## K4Tl3Cl8 (space group C2/m)
r²SCAN+rVV10 results
energy above the convex hull: 87 meV per atom
cohesive energy per atom: 3.10 eV/atom
DOS at the Fermi level: 0.50 per eV per atom
Sommerfeld parameter γ from the bare DOS at EF: 17.8 mJ/(mol K²)
mass density: 3.76 g/cm³
SOC-corrected formation energy: -1.649 eV/atom

## MnAl2 (space group P4/mmm)
r2SCAN meta-GGA results
energy above the convex hull: 101 meV per atom
cohesive energy per atom: 3.63 eV/atom
DOS at the Fermi level: 0.58 per eV per atom
Sommerfeld parameter γ from the bare DOS at EF: 4.11 mJ/(mol K²)
mass density: 3.69 g/cm³

## scandium (Sc) (space group P63/mmc)
r2SCAN meta-GGA results
energy above the convex hull: 34 meV per atom
cohesive energy per atom: 3.99 eV/atom
DOS at the Fermi level: 1.06 per eV per atom
Sommerfeld parameter γ from the bare DOS at EF: 2.50 mJ/(mol K²)
mass density: 2.98 g/cm³
experimental value: Sc (hcp, P63/mmc): cohesive energy = 3.9 eV per atom; Sc (hex, P63/mmc): Sommerfeld coefficient = 11 mJ/(mol K²); Sc (α, P63/mmc): density = 2.989 g/cm³ (273 K)

## SrCaZnGa (space group Amm2)
r2SCAN meta-GGA results
energy above the convex hull: 48 meV per atom
cohesive energy per atom: 2.39 eV/atom
DOS at the Fermi level: 0.76 per eV per atom
Sommerfeld parameter γ from the bare DOS at EF: 7.12 mJ/(mol K²)
mass density: 3.84 g/cm³

## CoRh2Te4 (space group C2/m)
r2SCAN meta-GGA results
energy above the convex hull: 67 meV per atom
cohesive energy per atom: 3.86 eV/atom
DOS at the Fermi level: 0.26 per eV per atom
Sommerfeld parameter γ from the bare DOS at EF: 4.34 mJ/(mol K²)
mass density: 8.35 g/cm³
SOC-corrected formation energy: -0.326 eV/atom

## Sc3Co2NiSn3 (space group P-62m)
r2SCAN meta-GGA results
energy above the convex hull: 20 meV per atom
cohesive energy per atom: 4.51 eV/atom
DOS at the Fermi level: 0.46 per eV per atom
Sommerfeld parameter γ from the bare DOS at EF: 9.81 mJ/(mol K²)
mass density: 7.04 g/cm³
SOC-corrected formation energy: -0.512 eV/atom

## AuGe2 (space group C2/c)
r2SCAN meta-GGA results
energy above the convex hull: 112 meV per atom
cohesive energy per atom: 3.62 eV/atom
DOS at the Fermi level: 0.35 per eV per atom
Sommerfeld parameter γ from the bare DOS at EF: 2.46 mJ/(mol K²)
mass density: 8.44 g/cm³
SOC-corrected formation energy: 0.104 eV/atom

## Ba8AgIn2 (space group C2/m)
r2SCAN meta-GGA results
energy above the convex hull: 16 meV per atom
cohesive energy per atom: 2.47 eV/atom
DOS at the Fermi level: 0.66 per eV per atom
Sommerfeld parameter γ from the bare DOS at EF: 17.1 mJ/(mol K²)
mass density: 4.69 g/cm³

## LaRhSi2 (space group Cmcm)
r2SCAN meta-GGA results
energy above the convex hull: 5 meV per atom
cohesive energy per atom: 5.67 eV/atom
DOS at the Fermi level: 0.48 per eV per atom
Sommerfeld parameter γ from the bare DOS at EF: 4.52 mJ/(mol K²)
mass density: 6.40 g/cm³

## Ir2PdZn6 (space group P-31m)
r2SCAN meta-GGA results
energy above the convex hull: 82 meV per atom
cohesive energy per atom: 3.30 eV/atom
DOS at the Fermi level: 0.26 per eV per atom
Sommerfeld parameter γ from the bare DOS at EF: 5.49 mJ/(mol K²)
mass density: 11.92 g/cm³
SOC-corrected formation energy: -0.270 eV/atom

## SrCuZn (space group P-6m2)
r2SCAN meta-GGA results
energy above the convex hull: 30 meV per atom
cohesive energy per atom: 2.53 eV/atom
DOS at the Fermi level: 0.53 per eV per atom
Sommerfeld parameter γ from the bare DOS at EF: 3.75 mJ/(mol K²)
mass density: 5.07 g/cm³

## SrAg2Au (space group R3m)
r2SCAN meta-GGA results
energy above the convex hull: 71 meV per atom
cohesive energy per atom: 3.10 eV/atom
DOS at the Fermi level: 0.31 per eV per atom
Sommerfeld parameter γ from the bare DOS at EF: 2.96 mJ/(mol K²)
mass density: 8.45 g/cm³
SOC-corrected formation energy: -0.358 eV/atom